Calculated properties

crystal	symmetry	functional	result
In4Al3Sb3As4	R3m, #160	r2SCAN	unit-cell volume (hexagonal axes) 1207 Å³; number of formula units Z 3
Rb2Pd3S4	Fmmm, #69	r²SCANh	unit cell volume 897.5 Å³; number of formula units Z 4